Compound & Symmetry & Method & Result \\
\hline
hexagonal RuGe & P6/mmm & DFT-PBEsol & unit cell volume (Z = 3) 98.14 Å³ \\
trigonal Al$_{4}$Ga$_{2}$N$_{5}$P & P3m1 & DFT (LDA) & conventional cell volume (Z = 1) 141.3 Å³ \\
monoclinic SnSi$_{3}$ & C2/m & GFN1-xTB (tight binding) & cell volume (16 atoms) 385.0 Å³; volume per atom 24.06 Å³ \\
monoclinic Ga$_{3}$BNP$_{3}$ & Cm & DFT (LDA) & unit cell volume 246.1 Å³; number of formula units Z 2; volume per atom 15.38 Å³ \\
Nb3SeS8 & C2/m & HSE06+D3(BJ) & unit cell volume (Z = 2) 443.9 Å³ \\
C54 TiGe$_{2}$ & - & DFT-PBE & unit cell volume (Z = 8) 387.5 Å³; volume per atom 16.15 Å³ \\
orthorhombic Li$_{3}$SbS$_{3}$ & Pna2$_{1}$ & DFT-r2SCAN & cell volume (Z = 4) 551.3 Å³ \\
tetragonal NiZn$_{2}$ScB & P4/mmm & DFT (LDA) & unit cell volume 63.81 Å³; number of formula units Z 1 \\
tetragonal ZrS & I4$_{1}$md & DFT-r2SCAN & cell volume 143.1 Å³; number of formula units Z 4; volume per atom 17.89 Å³ \\
InGaAsSb & P3m1 & DFT-r2SCAN & unit cell volume 115.5 Å³; number of formula units Z 1 \\
monoclinic AlGa$_{2}$PAs$_{2}$ & Pm & GFN1-xTB (tight binding) & volume of the unit cell (Z = 2) 272.8 Å³ \\
tetragonal NiSbO$_{4}$ & I4$_{1}$md & CHGNet 0.3.0 (machine-learned potential) & conventional cell volume (24 atoms) 266.6 Å³ \\
orthorhombic CaB$_{2}$O$_{4}$ & Cccm & MS-PBEl & volume of the conventional unit cell (28 atoms) 281.1 Å³ \\
monoclinic MoTa$_{2}$K$_{3}$O$_{9}$ & C2/m & r2SCAN+U & conventional cell volume (30 atoms) 378.6 Å³; volume per atom 12.62 Å³ \\
trigonal Ga$_{3}$InSe$_{3}$S & P3m1 & r2SCAN+D3(BJ) & volume of the unit cell (8 atoms) 199.2 Å³; volume per atom 24.90 Å³ \\
ZrSb2O6F2 & P-3m1 & vdW-DF-cx & unit cell volume 164.8 Å³; number of formula units Z 1 \\